{"compound": "SrPdCu4", "space_group": "#216", "method": "r2SCAN meta-GGA", "interband ε2 at 0.5 eV": 3.2, "interband ε2 at 0.75 eV": 23, "interband ε2 at 1 eV": 83, "interband ε2 at 1.25 eV": 49, "interband ε2 at 1.5 eV": 24, "interband ε2 at 2 eV": 12}